First-principles data

| Crystal | Space group | System | Functional | Result |
|---|---|---|---|---|
| AcGe$_3$ | P6$_3$/mmc, #194 | (10$\bar{1}$2) surface plane | r2SCAN | surface energy 0.58 J/m2 |
| LaRhCu$_2$ | Pmmn, #59 | - | r2SCAN | absorption of a small sphere in water (400 to 700 nm) 15 μm²/μm³; absorption of a small sphere in water (700 to 1350 nm) 6.1 μm²/μm³ |
| BaGa$_3$Sn | I4mm, #107 | - | r2SCAN | resistivity times mean free path along worst axis 90.2 ×10⁻¹⁶ Ω m² |
| Mg$_3$Rh | P6$_3$cm, #185 | - | r2SCAN | shear modulus 29.1 GPa; Young's modulus 76.7 GPa; Poisson ratio 0.32; density 3.96 g/cm³; hydrostatic bulk modulus 71.0 GPa; universal anisotropy index 0.19 |
| SrAg$_2$AlSe$_4$ | I222, #23 | - | PBEsol | formation energy -0.81 eV/atom |
| Fr$_2$MnI$_6$ | Fm$\bar{3}$m, #225 | - | PBEsol | formation energy -1.05 eV/atom |
| UFe6Ga6 | Immm | - | r2SCAN | mean Bader charge (U) 1.35 e; mean Bader charge (Fe) -0.06 e; mean Bader charge (Ga) -0.16 e |
| Rb3Ba2PuO6 | C2/m | - | r2SCAN | energy above hull 0.0 meV/atom; cohesive energy 4.70 eV/atom; density 5.94 g/cm³; formation energy with spin-orbit coupling -2.513 eV/atom |